Computed values

compound; theory; cell volume [Å³]; number of atoms in the cell; volume per atom [Å³]
hcp Ta; PBE; 37.45; 2; 18.73